Computed values

Cu3Pd3S8 (R-3m) by DFT-r2SCAN → energy of formation -0.29 eV per atom
beta-BiI (C2/m) by r2SCAN+rVV10 → energy of formation -0.33 eV per atom [measured: formation enthalpy = -13.33 kcal/mol, or -0.289 eV/atom (298 K)]
orthorhombic Ta₅Nb₆Pd (Immm) by DFT-r2SCAN → energy of formation -0.05 eV per atom
orthorhombic GaBPAs (Pmm2) by RPA@r2SCAN → energy of formation -0.19 eV per atom
tetragonal HfTiRuN₃ (I4mm) by SG4 → energy of formation -1.10 eV per atom
tetragonal Ti₂Ni₉Ge (P4/mmm) by DFT-r2SCAN → energy of formation -0.39 eV per atom
monoclinic ordered Hf₀.₅Zr₀.₅Ga (C2) by PET-MAD-S 1.6 (machine-learned potential) → energy of formation -0.66 eV per atom
orthorhombic Rh₅Pt₆Zn (Immm) by DFT-r2SCAN → energy of formation -0.12 eV per atom
monoclinic Mg₂Cu₃Au₄ (C2/m) by DFT-r2SCAN → energy of formation -0.28 eV per atom
orthorhombic BaCoF₄ (Cmc2₁) by BLYP → energy of formation -2.96 eV per atom
NaCl-type LuBi by r2SCAN+rVV10 → energy of formation -0.93 eV per atom
EuAl35ON35 (P3m1) by PBE0 → energy of formation -1.50 eV per atom